According to r2SCAN meta-GGA, La₂Rh₂Al intermetallic [#15] has a maximum ρλ over the transport axes of 43.5 ×10⁻¹⁶ Ω m².
At the r2SCAN meta-GGA level, the scandium ruthenium germanide Sc₃Ru₂Ge [#123] shows a maximum ρλ over the transport axes of 32.1 ×10⁻¹⁶ Ω m².
According to r2SCAN meta-GGA, Cr₂Co₅Ni₄ intermetallic [#12] has a maximum ρλ over the transport axes of 19.5 ×10⁻¹⁶ Ω m² and a transport spin polarization Pt of 31 %.
At the r2SCAN meta-GGA level, the niobium ruthenium silicide NbRuSi [#62] shows a maximum ρλ over the transport axes of 22.9 ×10⁻¹⁶ Ω m².
According to r2SCAN meta-GGA, the rhodium copper silicide RhCuSi [#129] has a maximum ρλ over the transport axes of 32.3 ×10⁻¹⁶ Ω m².
According to r2SCAN meta-GGA, the holmium rhodium germanide HoRhGe [#62] has a maximum ρλ over the transport axes of 28.3 ×10⁻¹⁶ Ω m².
According to r2SCAN meta-GGA, Sc₄Ir₃Pd intermetallic [#123] has a maximum ρλ over the transport axes of 31.6 ×10⁻¹⁶ Ω m².
At the r2SCAN meta-GGA level, Mn₂RhCu intermetallic [#25] shows a maximum ρλ over the transport axes of 35.7 ×10⁻¹⁶ Ω m² and a transport spin polarization Pt of 32 %.
At the r2SCAN+rVV10 level, the lanthanum yttrium selenide La₂YSe₃ [#70] shows a maximum ρλ over the transport axes of 16.0 ×10⁻¹⁶ Ω m².
At the r2SCAN meta-GGA level, SrCu2Sb2 [C2/m] shows a maximum ρλ over the transport axes of 123 ×10⁻¹⁶ Ω m².
At the r2SCAN meta-GGA level, Ta2Ru3Zn [P4/mmm] shows a maximum ρλ over the transport axes of 208 ×10⁻¹⁶ Ω m².
According to r2SCAN meta-GGA, MgIn₁₂Ga₇ intermetallic [#148] has a maximum ρλ over the transport axes of 15.3 ×10⁻¹⁶ Ω m².